Computed values

| Crystal | System | Method | Atom-projected moment m of the Cu atoms closest to the surface [μB] |
|---|---|---|---|
| γ-copper pyrovanadate(1-10) | Cu$_{2}$O termination above 3 O | r2SCAN meta-GGA | 0.61 |